DFT results

We ran PBEsol on Ca2Ir2Ni [Immm] and found that its unit cell volume is 193.0 Å³ and its number of formula units Z is 2.
When Ni7Al2Ga2 [P-6m2] is calculated with PET-OMat-S (machine-learned potential), the cell volume V is 135.9 Å³ and the number of atoms in the cell is 11.
We ran r2SCAN on Sc4SiSe3 [P2/c] and found that its cell volume V is 328.5 Å³, its number of formula units Z is 2 and its volume per atom is 20.53 Å³.
When klockmannite CuSe is calculated with LDA, the unit cell volume (Z = 6) is 224.2 Å³ and the volume per atom is 18.68 Å³.
When Pb2ZrTiO6 [Pmm2] is calculated with RPBE (remark: doubtful: it relaxed to a cell whose proportions differ from the given one's by over 8%), the conventional cell volume is 153.1 Å³, the number of atoms in the cell is 10 and the volume per atom is 15.31 Å³.
When Cd2Hg2ZnS5 [Cm] is calculated with r2SCAN, the volume of the unit cell (20 atoms) is 487.8 Å³.
When BaCdSiSe4 [Ama2] is calculated with HSE06, the cell volume (28 atoms) is 841.4 Å³.
When Ba3Ca3GaBiO2 [P-4m2] is calculated with r2SCAN, the volume of the conventional unit cell is 270.9 Å³ and the number of formula units Z is 1.
We ran r2SCAN on Sc4Zr3TaN8 [R-3m] and found that its cell volume (hexagonal axes, 48 atoms) is 550.6 Å³.
When La7Rh4Pd [Cm] is calculated with r2SCAN, the unit cell volume is 676.3 Å³ and the number of atoms in the cell is 24.
We ran r2SCAN+rVV10 on WB4 [P63/mmc] and found that its unit cell volume is 82.30 Å³ and its number of formula units Z is 2.
When BaCuPb2 [Cmcm] is calculated with PBEsol, the unit cell volume (Z = 4) is 457.0 Å³.
We ran r2SCAN on K2Li2Ti3Te6 [R-3m] and found that its volume of the unit cell (hexagonal axes, Z = 3) is 1092 Å³.
When Zr6Si2BC [C2/m] is calculated with PET-OMat-S (machine-learned potential), the unit cell volume is 351.8 Å³ and the number of formula units Z is 2.
When Cd2SiGeO6 [R3] is calculated with r2SCAN, the conventional cell volume (hexagonal axes) is 327.3 Å³ and the number of formula units Z is 3.
We ran HISS+SOC on Ba2SrIn2 [P-3m1] and found that its conventional cell volume is 216.9 Å³ and its number of atoms in the cell is 5.
We ran r2SCAN on U2Pt3Al [P63/mmc] and found that its volume of the unit cell is 220.2 Å³, its number of formula units Z is 2 and its volume per atom is 18.35 Å³.
We ran revTPSS on Cu3N [Pm-3m] and found that its unit cell volume (4 atoms) is 54.00 Å³ and its volume per atom is 13.50 Å³.
We ran PBEsol on Ba2Al7Ge [P-4m2] and found that its unit cell volume (Z = 1) is 229.2 Å³.
We ran r2SCANh on PbTi2O5 [Pmmn] and found that its volume of the unit cell is 219.0 Å³, its number of formula units Z is 2 and its volume per atom is 13.69 Å³.
When Hf2CS [R-3m] is calculated with r2SCAN-L, the volume of the conventional unit cell (hexagonal axes) is 180.3 Å³ and the number of formula units Z is 3.
When Tl6ReCl12 [R-3] is calculated with r2SCAN+rVV10, the unit cell volume (hexagonal axes) is 1662 Å³ and the number of atoms in the cell is 57.
We ran r2SCAN on CsLuZnS3 [Cmcm] and found that its cell volume is 636.2 Å³ and its number of formula units Z is 4.
When layered LiCrO2 [R-3m] is calculated with r2SCANh, the cell volume V (hexagonal axes) is 103.7 Å³ and the number of atoms in the cell is 12.
We ran RPBE on Sn3ZnO4 [Pm-3m] and found that its cell volume is 128.3 Å³ and its number of atoms in the cell is 8.
We ran r2SCAN on WNiSi [Pnma] and found that its volume of the conventional unit cell is 150.4 Å³ and its number of atoms in the cell is 12.
When Al2SnBr8 [C2/m] is calculated with r2SCAN+rVV10, the conventional cell volume (22 atoms) is 738.8 Å³ and the volume per atom is 33.58 Å³.
We ran r2SCAN+SOC on Hf2Ge [I4/mcm] and found that its volume of the unit cell is 229.9 Å³, its number of atoms in the cell is 12 and its volume per atom is 19.16 Å³.
We ran GFN1-xTB (tight binding) on Sn5Si2C [P3m1] and found that its unit cell volume (8 atoms) is 202.9 Å³.
When TiV2MoO6 [R3] is calculated with r2SCAN (remark: doubtful), the conventional cell volume (hexagonal axes, Z = 3) is 313.0 Å³ and the volume per atom is 10.43 Å³.
We ran r2SCAN on BaIrSn [C2/m] and found that its cell volume V is 345.0 Å³ and its number of formula units Z is 4.
We ran PET-OMat-S (machine-learned potential) on Cu2MnSnTe4 [I-42m] and found that its volume of the conventional unit cell is 475.4 Å³ and its number of atoms in the cell is 16.